First-principles data

Task: estimate the r2SCAN+rVV10 result for Al5SbAs4 (space group No. 82).
Answer: unit-cell volume (20 atoms) 477.8 Å³

Q: What does r2SCAN+D3(BJ) give for NbSn2S4Se2 (space group P3m1)?
A: The unit cell volume (9 atoms) is 208.1 Å³ and the volume per atom is 23.12 Å³.

Q: What does HSEsol give for AgCdGaTe3 (space group No. 8)?
A: The cell volume V (Z = 2) is 373.8 Å³.

Task: estimate the DFT (r2SCAN) result for MgZnO2 (space group No. 59).
Answer: cell volume V 76.32 Å³ and number of formula units Z 2

Task: estimate the PBE+U result for Cu3Mn2SbO6 (space group No. 12).
Answer: unit cell volume 320.9 Å³ and number of atoms in the cell 24

Task: estimate the DFT (r2SCAN) result for SrAg (space group No. 62).
Answer: cell volume (Z = 8) 505.6 Å³

Q: What does DFT (r2SCAN) give for Ti6Ga2O (space group Fm-3m)?
A: The volume of the unit cell is 529.6 Å³ and the number of atoms in the cell is 36.

Task: estimate the DFT (r2SCAN) result for tantalum diphosphide (space group No. 12).
Answer: unit cell volume (Z = 4) 191.3 Å³

Q: What does hybrid DFT (HSE06) give for Sc12Al11SbN24 (space group No. 6)?
A: The volume of the unit cell (48 atoms) is 590.4 Å³.

Task: estimate the DFT (PBEsol) result for Ru4Ge3Si (space group No. 146).
Answer: cell volume (hexagonal axes) 331.2 Å³, number of atoms in the cell 24 and volume per atom 13.80 Å³

Q: What does r2SCAN+U give for CrBrCl (space group No. 15)?
A: The unit cell volume is 625.9 Å³ and the number of formula units Z is 8.

Q: What does r2SCAN+rVV10 give for CsSnCl3 (space group R3c)?
A: The cell volume (hexagonal axes) is 1007 Å³ and the number of formula units Z is 6.

Q: What does DFT (r2SCAN) give for G-phase Ti6Ni16Ge7?
A: The unit cell volume is 1438 Å³ and the number of formula units Z is 4.

Q: What does r2SCAN+rVV10 give for calcium pyrovanadate (space group No. 2)?
A: The volume of the unit cell is 283.4 Å³ and the number of formula units Z is 2.

Q: What does r2SCAN+U give for CdNi2O5 (space group No. 2)?
A: The volume of the unit cell is 172.3 Å³, the number of formula units Z is 2 and the volume per atom is 10.77 Å³.

Task: estimate the hybrid DFT (HSE06) result for NaAgSb2 (space group P212121).
Answer: volume of the unit cell (Z = 4) 447.0 Å³ and volume per atom 27.94 Å³

Q: What does DFT (PBEsol) give for Mg5Zn (space group P-62m)?
A: The unit-cell volume (Z = 1) is 123.6 Å³ and the volume per atom is 20.59 Å³.

Task: estimate the r2SCAN+D4 result for ilmenite iron(II) titanate.
Answer: volume of the unit cell (hexagonal axes, 30 atoms) 307.2 Å³

Task: estimate the PET-MAD-S 1.6 (machine-learned potential) result for Ti7AlN2 (space group No. 225).
Answer: unit cell volume 566.8 Å³, number of atoms in the cell 40 and volume per atom 14.17 Å³

Task: estimate the DFT (LDA) result for CdSiP2 (space group I-42d).
Answer: unit cell volume 326.5 Å³, number of atoms in the cell 16 and volume per atom 20.40 Å³

Q: What does DFT (r2SCAN) give for KIrCl2F4 (space group No. 15)?
A: The cell volume is 621.8 Å³ and the number of atoms in the cell is 32.

Task: estimate the DFT (r2SCAN) result for PdSi2P3 (space group Imm2).
Answer: cell volume 220.0 Å³ and number of atoms in the cell 12

Q: What does DFT (r2SCAN) give for LiAlSn2O6 (space group R3)?
A: The volume of the unit cell (hexagonal axes) is 316.8 Å³ and the number of formula units Z is 3.

Task: estimate the DFT (PBEsol) result for SbTe2I (space group No. 51).
Answer: cell volume (Z = 2) 278.7 Å³